First-principles data

| Formula | Symmetry | Method | Result |
|---|---|---|---|
| CoZr3S6 | R-3 | DFT (r2SCAN) | energy above hull (E_hull) 23 meV per atom; energy of cohesion 5.54 eV atom⁻¹; N(EF) 0.34 per eV per atom; bare linear specific-heat coefficient γb 8.0 mJ/(mol K²); crystal density 4.40 g/cm^3 |
| triclinic Bi4Mg(P2O7)4 | P1, triclinic | DFT (r2SCAN) | energy above hull (E_hull) 102 meV per atom; energy of cohesion 4.94 eV atom⁻¹; N(EF) 0.21 per eV per atom; bare linear specific-heat coefficient γb 20.1 mJ/(mol K²); crystal density 4.28 g/cm^3; heat of formation with spin-orbit effects included -2.023 eV atom⁻¹ |
| orthorhombic Ca2Pd5Au4 | Fmmm, orthorhombic | DFT (r2SCAN) | energy above hull (E_hull) 96 meV per atom; energy of cohesion 3.91 eV atom⁻¹; N(EF) 0.41 per eV per atom; bare linear specific-heat coefficient γb 10.6 mJ/(mol K²); crystal density 10.55 g/cm^3; heat of formation with spin-orbit effects included -0.425 eV atom⁻¹ |
| monoclinic Cs4K2Cd2O | C2/m, monoclinic | DFT (r2SCAN) | energy above hull (E_hull) 84 meV per atom; energy of cohesion 1.39 eV atom⁻¹; N(EF) 0.33 per eV per atom; bare linear specific-heat coefficient γb 7.02 mJ/(mol K²); crystal density 3.23 g/cm^3 |
| Fe13Co2 | C2/m | DFT (r2SCAN) | energy above hull (E_hull) 7 meV per atom; energy of cohesion 4.74 eV atom⁻¹; N(EF) 0.67 per eV per atom; bare linear specific-heat coefficient γb 23.9 mJ/(mol K²); crystal density 8.07 g/cm^3 |
| orthorhombic Ba3Pd3Sn | Cmcm, orthorhombic | DFT (r2SCAN) | energy above hull (E_hull) 65 meV per atom; energy of cohesion 3.75 eV atom⁻¹; N(EF) 0.60 per eV per atom; bare linear specific-heat coefficient γb 9.87 mJ/(mol K²); crystal density 6.92 g/cm^3; heat of formation with spin-orbit effects included -0.647 eV atom⁻¹ |
| cubic Mg2Ni6B | Fm-3m, cubic | DFT (r2SCAN) | energy above hull (E_hull) 8 meV per atom; energy of cohesion 4.40 eV atom⁻¹; N(EF) 0.78 per eV per atom; bare linear specific-heat coefficient γb 16.47 mJ/(mol K²); crystal density 6.79 g/cm^3 |
| orthorhombic V2Ni3Pd | Pmm2, orthorhombic | DFT (r2SCAN) | energy above hull (E_hull) 37 meV per atom; energy of cohesion 4.78 eV atom⁻¹; N(EF) 0.82 per eV per atom; bare linear specific-heat coefficient γb 11.64 mJ/(mol K²); crystal density 8.92 g/cm^3 |
| hexagonal Sc2Co3Ga | P6_3/mmc, hexagonal | DFT (r2SCAN) | energy above hull (E_hull) 0.0 meV per atom; energy of cohesion 4.59 eV atom⁻¹; N(EF) 0.66 per eV per atom; bare linear specific-heat coefficient γb 9.30 mJ/(mol K²); crystal density 6.41 g/cm^3 |
| tetragonal BaAu3Sn | I4mm, tetragonal | DFT (r2SCAN) | energy above hull (E_hull) 15 meV per atom; energy of cohesion 3.69 eV atom⁻¹; N(EF) 0.48 per eV per atom; bare linear specific-heat coefficient γb 5.60 mJ/(mol K²); crystal density 10.98 g/cm^3; heat of formation with spin-orbit effects included -0.576 eV atom⁻¹ |
| monoclinic Y3CoSi3 | C2/m, monoclinic | DFT (r2SCAN) | energy above hull (E_hull) 11 meV per atom; energy of cohesion 5.25 eV atom⁻¹; N(EF) 0.51 per eV per atom; bare linear specific-heat coefficient γb 8.47 mJ/(mol K²); crystal density 4.93 g/cm^3 |
| monoclinic Ca3PtGe3 | C2/m, monoclinic | DFT (r2SCAN) | energy above hull (E_hull) 0.0 meV per atom; energy of cohesion 4.23 eV atom⁻¹; N(EF) 0.27 per eV per atom; bare linear specific-heat coefficient γb 4.48 mJ/(mol K²); crystal density 5.63 g/cm^3; heat of formation with spin-orbit effects included -0.861 eV atom⁻¹ |